Formula & Symmetry & Functional & Remark & Result \\
\hline
Ir$_5$Ti$_6$W & #65 & HSE06 & - & unit cell volume (Z = 2) 356.0 Å³ \\
Ag$_2$BaLi$_4$ & #136 & r²SCAN & - & unit cell volume 328.2 Å³; number of formula units Z 2 \\
InTc$_2$Zr$_3$ & #164 & r2SCAN+rVV10 & - & unit cell volume (Z = 1) 113.1 Å³; volume per atom 18.85 Å³ \\
NbS$_2$ & #8 & vdW-DF2 & - & volume of the conventional unit cell 130.0 Å³; number of atoms in the cell 6 \\
AlCs$_2$F$_6$Na & #225 & r²SCAN & - & conventional cell volume (Z = 4) 635.6 Å³ \\
CTi$_2$Zr & #194 & r²SCAN & - & unit cell volume (Z = 6) 375.4 Å³ \\
PtS$_4$Zr & #164 & rev-vdW-DF2 & - & cell volume V (Z = 1) 122.5 Å³; volume per atom 20.42 Å³ \\
CoMo$_2$Ru$_7$ & #156 & HSEsol & doubtful & cell volume V 133.1 Å³; number of atoms in the cell 10 \\
C$_3$Nb$_3$SiTa & #156 & MACE-MPA-0 (machine-learned potential) & - & unit cell volume 201.3 Å³; number of atoms in the cell 16 \\
As$_3$Hf$_2$Pb & #115 & r²SCAN & - & volume of the conventional unit cell (6 atoms) 125.2 Å³ \\
Ba$_5$In$_8$La$_2$Sr & #139 & HSEsol & - & unit cell volume 1108 Å³; number of formula units Z 2 \\
AlNi$_4$Y & #187 & GGA-PBE & - & unit cell volume 85.83 Å³; number of atoms in the cell 6 \\
SrZn2N2 & P-3m1 & GGA-PBE & - & conventional cell volume (Z = 1) 69.39 Å³; volume per atom 13.88 Å³ \\
Sr2CdAuZn4 & Pm & r²SCAN & - & unit-cell volume (Z = 1) 176.5 Å³ \\
Ba3Mg2Cu2As4 & P-3m1 & r²SCAN & - & volume of the conventional unit cell 285.0 Å³; number of atoms in the cell 11; volume per atom 25.91 Å³ \\
C$_2$TaZr$_2$ & #15 & r²SCAN & - & volume of the conventional unit cell (Z = 4) 295.7 Å³ \\